1. MnPO$_3$F·2H$_2$O in P$\bar{1}$, triclinic: r2SCAN+U+rVV10 energy above hull 10 meV/atom, density 2.83 g/cm³
2. C$_4$H$_5$N$_3$S in P$\bar{1}$, triclinic: r2SCAN+rVV10 elastic constant (C44) 1.1 GPa, elastic constant (C55) 5.2 GPa, elastic constant (C66) 11.8 GPa, elastic constant (C14) 1.5 GPa, elastic constant (C15) 1.7 GPa, elastic constant (C16) -0.4 GPa
3. Zn$_2$Ag$_2$Mg in C2/m, monoclinic: DFT-r2SCAN unscreened plasma energy of free electrons 7.75 eV, least unscreened plasma energy over polarisations 7.04 eV, lowest plasmon 9.52 eV, plasmonic quality −ε1/ε2 at 633 nm 0.80, sunlight absorbed by an opaque piece 22 %, daylight through a 10 nm film 19 %
4. Ca$_3$IrC$_3$N$_3$ in P6$_3$/m, hexagonal: DFT-r2SCAN vibrational free energy (50 K) 82 meV/atom, vibrational free energy (100 K) 79 meV/atom, vibrational free energy (200 K) 68 meV/atom, vibrational free energy (298 K) 48 meV/atom, vibrational free energy (600 K) -46 meV/atom, vibrational free energy (1000 K) -223 meV/atom
5. V$_2$La$_2$N$_5$ in C2/m, monoclinic: DFT-r2SCAN absorption of a small sphere in water (400 to 700 nm) 7.7 μm²/μm³, absorption of a small sphere in water (700 to 1350 nm) 5.8 μm²/μm³
6. Pt$_2$NiTe$_4$ in C2/m, monoclinic: DFT-r2SCAN volume 22.5 Å³ per atom
7. CaF2 in Fm-3m, Sc on Ca's site, in the growth that favours it most: r2SCAN with HSE06 band edges formation energy with Fermi level at valence band top (charge +1) -6.82 eV, formation energy with Fermi level at valence band top (charge 0) 0.77 eV, formation energy with Fermi level at valence band top (charge -1) 10.16 eV, formation energy with Fermi level at valence band top (charge -2) 20.03 eV
8. LaRhNiSnSb in P4/nmm: PBEsol+DMFT largest lasting moment of a d shell in the paramagnet 0.152 μB, largest instantaneous moment of a d shell 1.177 μB, mass enhancement of the quasiparticles 1.157
9. a-Si$_{40}$N$_{40}$O$_{20}$, hafnium on the silicon site, site-averaged: DFT-r2SCAN (remark: the same calculation in HSE06 failed its lab check in oxides; a learned potential made the glass) transition level above valence band (+1/0) -0.10 eV, transition level above valence band (0/-1) 3.14 eV
10. Ni$_3$Li$_2$AsO$_8$ in R$\bar{3}$, rhombohedral, for T = 600 K: r2SCAN+U frequency below which heat is carried in 100 nm grains (50%) 107 cm-1, frequency below which heat is carried in 100 nm grains (90%) 264 cm-1
11. Ru$_3$ThB$_2$ in P6/mmm, hexagonal: DFT-r2SCAN states at Fermi level with spin-orbit coupling 0.64 per eV per atom
12. CO2 in R-3c, at 4 GPa: HSE06+D3 calculated band gap 8.69 eV
13. IrAl2 in Fm-3m, -2% uniaxial strain along [111]: r2SCAN-L volume 16.6 Å³ per atom
14. TiO$_2$ (110) (P4$_2$/mnm)/trigonal SnSe$_2$ (0001) interface: r2SCAN+rVV10 with HSE06 band edges valence offset (film less substrate) -1.78 eV, conduction offset (film less substrate) 0.330 eV
15. NbIrMgO$_6$ in P4$_2$nm, tetragonal: DFT-r2SCAN sizes of spin moments (with spin-orbit coupling, Ir) 0.65 μB
16. RuMn$_2$Sr$_6$O$_{12}$ in C2/m, monoclinic: r2SCAN+U spin polarisation of current 100 %